DFT results

| Crystal | Space group | Case | Functional | Remark | Result |
|---|---|---|---|---|---|
| cubic Cd3BeTe4 | P-43m | - | r2SCAN and r2SCAN+rVV10 | - | highest polar longitudinal frequency 406 cm-1 |
| cubic MgHg3Se4 | P-43m | interstitial Hg | HSE06 hybrid DFT | further charges may be stable | transition level above valence band (+2/+1) 0.75 eV; transition level below conduction band (+2/+1) 0.01 eV; transition level above valence band (+1/0) 0.77 eV; transition level below conduction band (+1/0) 0.00 eV |
| monoclinic Rb2Mn3O4 | C2/c | (20-1) surface plane, O termination above MnO, from the bulk band edges | HSE06 hybrid DFT | - | surface electron affinity 1.12 eV |
| cubic Ba2ScSbO6 | Fm-3m | - | r2SCAN meta-GGA | - | mean Bader basin volume (Ba) 21.5 Å³; mean Bader basin volume (Sc) 8.3 Å³; mean Bader basin volume (Sb) 8.7 Å³; mean Bader basin volume (O) 13.2 Å³ |
| tetragonal FeCo4Ni4 | I4/mmm | (001) surface plane, slab thickness = 5.2 Å | HSE06 hybrid DFT | doubtful: the run may have ended in a false, metastable or unconverged electronic or spin state | work function 4.35 eV |
| orthorhombic Fe3Ni3Ga2 | Pmmm | - | r2SCAN meta-GGA | - | largest spin moment within a sphere 2.92 μB |
| monoclinic CuMgSbSe3 | P2_1/m | - | r2SCAN meta-GGA | - | density 5.31 g/cm³ |
| monoclinic RbUTiO5 | C2/c | - | r2SCAN+U | - | sizes of spin moments (with spin-orbit coupling, U) 0.83 μB |
| ErPtAl | Pnma | (001) surface, ending in Er over Pt | r2SCAN meta-GGA | - | tensile surface stress averaged over directions 1.9 N/m |
| monoclinic C12H14O6 | P2_1/c | - | HSE06 hybrid DFT | - | calculated band gap 3.17 eV |
| orthorhombic LaMg14Ni | Amm2 | - | r2SCAN meta-GGA | - | plasma frequency 3.74 eV; rms Fermi velocity 5.13 ×10⁵ m/s; resistivity times mean free path 19.6 ×10⁻¹⁶ Ω m²; lowest plasma frequency 2.92 eV; highest plasma frequency 4.32 eV; resistivity times mean free path along best axis 15.7 ×10⁻¹⁶ Ω m² |
| monoclinic Cu5Au2Zn5 | C2/m | - | r2SCAN meta-GGA | - | calculated band gap 0.00 eV |
| Mg3Se2S | Cc | interstitial Mg, in the growth that favours it most | r2SCAN+rVV10 with HSE06 band edges | - | formation energy with Fermi level in mid gap 0.23 eV |
| orthorhombic KInF4 | Pnma | - | r2SCAN meta-GGA | - | electrons per atom (filled shells, K 3p) 6.0; band centre from the valence band top (filled shells, K 3p) -8.98 eV; electrons per atom (filled shells, In 5s) 0.4; band centre from the valence band top (filled shells, In 5s) -4.01 eV; electrons per atom (filled shells, In 5p) 0.5; band centre from the valence band top (filled shells, In 5p) -2.32 eV |
| Nb3Te | Pm-3n | - | r2SCAN meta-GGA | - | interband ε2 (3 eV) 27; interband ε2 (5 eV) 7.5 |
| monoclinic Cu2SnS2 | Pm | - | HSE06 hybrid DFT | - | calculated band gap 1.21 eV |